- K2ZrO3 (Pnma), at 300 K: r²SCAN lattice thermal conductivity along the a axis within a single 100 nm grain 3.0 W/(m K), κ_L ∥ b (within one 100 nm grain) 1.2 W/(m K), κ_L ∥ c (within one 100 nm grain) 1.2 W/(m K)
- orthorhombic Na2PdS2 (Cmc2_1, no. 36): r²SCAN powder SHG coefficient 20.6 pm/V, maximum SHG coefficient d for parallel pump and harmonic polarizations 36.9 pm/V, Miller's delta 0.157 pm/V
- rhombohedral Rb4TlNp3Se8 (R-3m, no. 166): r2SCAN+rVV10 maximum spin moment within an atomic sphere 3.48 μB
- tetragonal Sr3PbTe4 (P4/mmm, no. 123), (110) face, 16.4 Å film: vdW-DF2 (remark: doubtful: it includes the strain energy of another functional's geometry) surface energy 0.33 J/m^2
- tetragonal LiFe(SeO3)2 (I-42d, no. 122): HSE magnitude of the largest Fe magnetic moment within atomic spheres 4.06 μB
- tetragonal TiAgZnCd (P4mm, no. 99): HSE average volume per atom 17.3 Å³/atom
- PbPu(HF2)2F4 (C2/m): r²SCAN hole effective mass along the c axis 1.6 mₑ, hole effective mass along the b axis 14 mₑ
- triclinic La6Ge3I5 (P-1, no. 2), substitutional Cl on the I site (site 2 of 3), 1 in 10: r²SCAN energy of substitution -0.91 eV
- Nb2Mn3Pt (P63/mmc): r²SCAN density of states at the Fermi energy including spin-orbit interaction 0.69 per eV per atom, atomisation energy per atom including spin-orbit effects 4.89 eV atom⁻¹
- hexagonal ZrRhGa (P6_3/mmc, no. 194): r²SCAN real dielectric function ε_1(633 nm) -1.5, Im(ε) at 633 nm 16
- Er3NiAl3Ge2 (P-62m): r²SCAN unscreened Drude ħω_p 3.29 eV, minimum unscreened ħω_p over polarizations 2.86 eV, energy of the lowest-lying plasmon 15.78 eV, solar absorptance α_s (opaque) 49 %, light transmittance τ_v of a 10 nm layer 23 %, width of the energy range where the principal components of Re ε differ in sign 0.03 eV
- MgTe (Pmmn), (010) surface, 14.0 Å film: HISS+SOC VBM depth below vacuum 6.37 eV